Simulation summary

Calculations on AlCu in P4/mmm with EAM (force field) (remark: doubtful: it relaxed to a cell whose proportions differ from the given one's by over 8%) yield a unit-cell volume of 25.24 Å³, a number of atoms in the cell of 2 and a volume per atom of 12.62 Å³.